Calculations on NbW₃O₈ (C222, No. 21) with revPBE yield a unit cell volume (Z = 2) of 274.3 Å³.
Calculations on Li₂Pd₂H (P4/mmm, No. 123) with DFT (r2SCAN) yield a cell volume V of 57.50 Å³ and a number of atoms in the cell of 5.
Calculations on rock-salt burnt lime with rigid-ion Morse (force field) yield a unit cell volume (Z = 4) of 108.9 Å³.
Calculations on Sr₂LaFe₃O₉ (P3̄m1, No. 164) with r²SCAN+U yield a volume of the unit cell (15 atoms) of 174.5 Å³ and a volume per atom of 11.63 Å³.
Calculations on HfFe4Ag (F-43m) with DFT (r2SCAN) yield a unit-cell volume (Z = 4) of 337.6 Å³.
With SevenNet-l3i5 (machine-learned potential), we obtain for SrBe₂PAs (I4mm, No. 107) a conventional cell volume of 178.5 Å³, a number of formula units Z of 2 and a volume per atom of 17.85 Å³.
With DFT (r2SCAN), we obtain for AlN (F-43m) a cell volume of 83.44 Å³ and a number of atoms in the cell of 8.
Calculations on Ba2BiNbO6 (Pmm2) with rVV10 yield a unit-cell volume of 180.0 Å³ and a number of formula units Z of 1.